[DFT-PBEsol] Si2 Sn1 (space group P6/mmm, no. 191): unit-cell volume (3 atoms) = 58.50 Å³
[DFT-r2SCAN] FeGa7N8 (space group P3m1): cell volume (Z = 1) = 183.4 Å³
[DFT-r2SCAN] Be2 S3 Zn1 (space group Imm2, no. 44): unit cell volume = 191.9 Å³, number of formula units Z = 2, volume per atom = 15.99 Å³
[rVV10] Mo1 S1 Te3 W1 (space group P3m1, no. 156): unit cell volume = 145.9 Å³, number of formula units Z = 1
[DFT-PBEsol] Hf3GeO8 (space group C2/m): conventional cell volume = 280.7 Å³, number of atoms in the cell = 24
[PET-MAD-S 1.6+D3(BJ) (machine-learned potential)] Be1 Se1 Te3 Zn3 (space group R3m, no. 160): unit cell volume (hexagonal axes, 24 atoms) = 606.3 Å³
[DFT-r2SCAN] Cu1 Li3 Te2 (space group Ibam, no. 72): unit-cell volume = 518.4 Å³, number of formula units Z = 4
[r2SCAN+rVV10] RbNaLiAs (space group R3m): cell volume V (hexagonal axes) = 359.0 Å³, number of atoms in the cell = 12, volume per atom = 29.92 Å³
[DFT (LDA)] V₂GaC MAX phase: conventional cell volume = 90.60 Å³, number of formula units Z = 2
[DFT-PBEsol] Cl5 Mn1 Tl3 (space group I4/mcm, no. 140): cell volume V = 980.6 Å³, number of formula units Z = 4
[MACE-MPA-0 (machine-learned potential)] Mn4Fe3Ni (space group P4/mmm): cell volume V = 93.01 Å³, number of formula units Z = 1, volume per atom = 11.63 Å³
[r2SCAN+U] NiCr2O7 (space group P21): cell volume = 299.2 Å³, number of formula units Z = 2, volume per atom = 14.96 Å³
[B3LYP] Ag1 Al1 Cd2 O4 (space group Pmn2₁, no. 31): unit cell volume = 239.4 Å³, number of formula units Z = 2
[DFT-r2SCAN] Ag5 Ba2 S6 Y1 (space group C2/m, no. 12): unit cell volume (Z = 2) = 652.1 Å³
[DFT-HSE06] Cu3 Hg5 (space group P4/mmm, no. 123) (remark: doubtful: it relaxed to a cell whose proportions differ from the given one's by over 8%): unit cell volume = 145.5 Å³, number of atoms in the cell = 8
[r2SCAN+U] Cu3 Fe8 Mg1 O16 (space group P4̄m2, no. 115): unit cell volume = 299.6 Å³, number of formula units Z = 1, volume per atom = 10.70 Å³
[DFT-r2SCAN] Ca2 Ir1 Pt3 Sn4 (space group P4̄m2, no. 115): volume of the unit cell (10 atoms) = 217.5 Å³
[DFT-PBE] TmV4GeSi (space group Pnnm): unit cell volume = 457.0 Å³, number of atoms in the cell = 28
[DFT-r2SCAN] NaYMn2O6 (space group Pmc21): cell volume (Z = 2) = 202.0 Å³
[DFT-r2SCAN] Al3 Ti3 Zr2 (space group F222, no. 22): volume of the unit cell = 573.9 Å³, number of atoms in the cell = 32
[PET-OMat-S (machine-learned potential)] CsCl-type YbIr: unit cell volume (Z = 1) = 38.30 Å³
[PET-OMAD-S (machine-learned potential)] As1 K1 Zn1 (space group P6₃/mmc, no. 194): unit cell volume = 154.9 Å³, number of atoms in the cell = 6, volume per atom = 25.82 Å³
[WC] Ge1 Hf1 Si3 Zr3 (space group Pm, no. 6): unit-cell volume = 140.4 Å³, number of formula units Z = 1
[DFT-PBEsol] cubic GeTe (space group Fm-3m): unit cell volume = 205.3 Å³, number of atoms in the cell = 8, volume per atom = 25.66 Å³
[MACE-MPA-0 (machine-learned potential)] K1 Se2 Sm1 (space group R3̄m, no. 166): conventional cell volume (hexagonal axes, Z = 3) = 372.7 Å³, volume per atom = 31.06 Å³
[r2SCAN+U] Ga1 O5 Pb1 Pu1 (space group C2/c, no. 15): cell volume V = 489.9 Å³, number of atoms in the cell = 32
[MACE-MPA-0 (machine-learned potential)] Al3 In1 P2 Sb2 (space group C2, no. 5): conventional cell volume = 415.7 Å³, number of formula units Z = 2
[r2SCAN+rVV10] Bi1 F3 In2 O3 (space group P2₁/c, no. 14): conventional cell volume = 476.3 Å³, number of atoms in the cell = 36
[r2SCAN+U] Cr1 F8 Na1 Sr2 (space group P2₁/c, no. 14): cell volume (Z = 4) = 663.4 Å³
[DFT-r2SCAN] Al2 B3 Mn3 (space group Cmcm, no. 63): volume of the unit cell = 317.8 Å³, number of formula units Z = 4
[rVV10] SiH2Br2 (space group C2/c): unit-cell volume = 863.5 Å³, number of formula units Z = 8, volume per atom = 21.59 Å³
[PET-MAD-S 1.6 (machine-learned potential)] Nb2 O10 Ta1 V1 (space group Pm, no. 6): conventional cell volume = 188.7 Å³, number of atoms in the cell = 14